First-principles data

MACE-MPA-0 (machine-learned potential) run on HfAl2CdO6 in P-3m1 finished: unit cell volume (10 atoms) = 114.2 Å³, volume per atom = 11.42 Å³
HSE06+D3 run on C5H8S3 in C2/c finished: unit cell volume = 780.2 Å³, number of formula units Z = 4
PBEsol run on MgCd4S3Te2 in R3m finished: unit cell volume (hexagonal axes) = 843.2 Å³, number of formula units Z = 3, volume per atom = 28.11 Å³
MACE-MPA-0 (machine-learned potential) run on VZr4HfN6 in Pm finished: unit cell volume (12 atoms) = 139.8 Å³, volume per atom = 11.65 Å³
HSE06 run on ZnPb4Se2Te3 in I4mm finished: unit cell volume = 618.1 Å³, number of formula units Z = 2, volume per atom = 30.90 Å³
PBE run on Ni3Zr in Pmmn finished: unit cell volume (8 atoms) = 106.5 Å³, volume per atom = 13.31 Å³
r2SCAN run on Pt3Ti2Lu3 in P6_3/mcm finished: unit cell volume = 314.9 Å³, number of formula units Z = 2
r²SCAN+rVV10 run on Zr3Se2 in I4/mmm finished: unit cell volume (Z = 2) = 216.3 Å³
r2SCAN run on TaSnO3F in Cc finished: unit cell volume (Z = 4) = 346.3 Å³
PBEsol run on RuAlTi in Pmma finished: unit cell volume (Z = 8) = 354.9 Å³
PBEsol run on NiRu2 in P-3m1 finished: unit cell volume (3 atoms) = 37.75 Å³
PBE run on IrRhO4 in Cmmm finished: unit cell volume (12 atoms) = 129.7 Å³